First-principles data

Formula	Space group	Method	Result
Y₆Ag₅Al	Cmmm	r2SCAN	resistivity × MFP, worst axis 22.0 ×10⁻¹⁶ Ω m²
HfTi₂As₂	P4/mbm	r2SCAN	resistivity × MFP, worst axis 27.9 ×10⁻¹⁶ Ω m²
Pt₂CoAl	I4/mmm	r2SCAN	resistivity × MFP, worst axis 20.2 ×10⁻¹⁶ Ω m²; charge-current spin polarization Pj 65 %
Y₅PdAu₄	P4/mmm	r2SCAN	resistivity × MFP, worst axis 20.7 ×10⁻¹⁶ Ω m²
Ca₃NiCu₂Al₆	R3̄m	r2SCAN	resistivity × MFP, worst axis 21.7 ×10⁻¹⁶ Ω m²
Cr₂Te₃	P3̄1c	r2SCAN	resistivity × MFP, worst axis 74.7 ×10⁻¹⁶ Ω m²; charge-current spin polarization Pj 54 %
Ba6S2I3Br	C2/m	r2SCAN+rVV10	resistivity × MFP, worst axis 37.9 ×10⁻¹⁶ Ω m²
V5Mo4Fe	P4/mmm	r2SCAN	resistivity × MFP, worst axis 27.2 ×10⁻¹⁶ Ω m²
La₃Pt₃Zn	Cmcm	r2SCAN	resistivity × MFP, worst axis 32.1 ×10⁻¹⁶ Ω m²
NbNi₂B₂	I4/mmm	r2SCAN	resistivity × MFP, worst axis 14.1 ×10⁻¹⁶ Ω m²
Ta₃Ru₄Sn	Pmmm	r2SCAN	resistivity × MFP, worst axis 35.4 ×10⁻¹⁶ Ω m²
V₄Cr₃Al	P4/mmm	r2SCAN	resistivity × MFP, worst axis 12.4 ×10⁻¹⁶ Ω m²; charge-current spin polarization Pj -40 %
CeIrGeH	P6̄m2	r2SCAN	resistivity × MFP, worst axis 42.9 ×10⁻¹⁶ Ω m²
Ti₂NbCo₃	Imma	r2SCAN	resistivity × MFP, worst axis 17.2 ×10⁻¹⁶ Ω m²; charge-current spin polarization Pj 5 %
LaNi₂As₂	I4/mmm	r2SCAN	resistivity × MFP, worst axis 15.4 ×10⁻¹⁶ Ω m²
Hf₄Ni₂SbAs	Pm	r2SCAN	resistivity × MFP, worst axis 46.8 ×10⁻¹⁶ Ω m²